## TaSeS (space group R3̄m)
rev-vdW-DF2 results
unit cell volume (hexagonal axes): 745.2 Å³
number of formula units Z: 12

## D022 TiAl₃
HSE06+D3 results
unit cell volume (Z = 2): 119.0 Å³
volume per atom: 14.87 Å³

## CrRh₃ (space group P6₃/mmc)
SevenNet-0 (machine-learned potential) results
unit cell volume (8 atoms): 109.6 Å³

## ordered Mg₀.₅Hg₀.₅Se₀.₇₅S₀.₂₅ (space group Fmm2)
PBEsol+D3(BJ) results
unit cell volume: 842.7 Å³
number of atoms in the cell: 32
volume per atom: 26.33 Å³

## SrPbO3 (space group Imma)
DFT-PBE results
unit cell volume (Z = 4): 309.9 Å³
volume per atom: 15.49 Å³

## 211 MAX phase Ta₂AlC
DFT-r2SCAN results
unit cell volume (8 atoms): 114.2 Å³
volume per atom: 14.28 Å³

## orthorhombic perovskite TbScO₃
SCAN results
unit cell volume: 244.0 Å³
number of formula units Z: 4

## Ca₂ZrSnP₃N (space group Pm)
MACE-MPA-0 (machine-learned potential) results
unit cell volume: 162.0 Å³
number of atoms in the cell: 8

## La₅N₄P (space group C2/m)
DFT-PBEsol results
unit cell volume: 398.0 Å³
number of formula units Z: 2
volume per atom: 19.90 Å³

## CdY₂PbO₆ (space group R3)
DFT-r2SCAN results
unit cell volume (hexagonal axes, Z = 3): 430.7 Å³

## TiTaCo₂Al₂Ni₂ (space group Cm)
EAM (force field) results
remark: doubtful: it relaxed to a cell whose proportions differ from the given one's by over 8%
unit cell volume: 445.2 Å³
number of formula units Z: 4
volume per atom: 13.91 Å³

## Pd₄NiAuIn₆ (space group I4/mmm)
DFT-r2SCAN results
unit cell volume (Z = 2): 420.1 Å³